Calculated properties

With PET-OMat-S (machine-learned potential), we obtain for monoclinic Ti3ZrHf2N6 (#12) a S-wave velocity of the polycrystalline material of 4.072 km s⁻¹ and a Debye temperature from elastic constants of 609.9 K.